According to HSE06, CaHfPb2O6 (P4mm) has a calculated smallest direct gap of 2.949 eV.

At the HSE06 level, NaAlSe2O8 (C2/m) shows a calculated smallest direct gap of 5.575 eV.

According to r²SCAN+D3(BJ)+SOC, a (110)-oriented SrAsH surface (P21/m) (12.6 Å film) has a calculated smallest direct gap of 1.105 eV.

At the HLE16 level, Cd4Zn2S3Te3 (Cm) (+1% biaxial strain in the (001) plane, other dimensions held) shows a calculated smallest direct gap of 1.229 eV.

At the HSE06 level, Sc4In3N7 (I4/mmm) (at 12 GPa) shows a calculated smallest direct gap of 1.614 eV and a median energy of the optical transitions of 6.713 eV.

According to HSEsol, a (010)-oriented ScIn2N3 surface (Immm) (7.0 Å film) has a calculated smallest direct gap of 1.478 eV.

According to GGA-PBEsol, ordered Hg0.5Mg0.5Te (P3m1) has a calculated smallest direct gap of 0.265 eV.

At the GGA-PBEsol level, PbMg2ZnTe4 (Pmm2) shows a calculated smallest direct gap of 1.718 eV.

According to vdW-DF3-opt2, Cs4TlI4Cl (I4) (-1.6% uniaxial strain along [100]) has a calculated smallest direct gap of 3.610 eV.

At the rev-vdW-DF2 level, TlSrFCl2 (P21/m) (on the lattice of TlCdFCl2) shows a calculated smallest direct gap of 4.164 eV.

According to MS2, C12H18Cd2Cl4N6Te2 (P-1) has a calculated smallest direct gap of 2.274 eV.

According to HSE06, MgHgZn2Se4 (P-4m2) has a calculated smallest direct gap of 1.657 eV.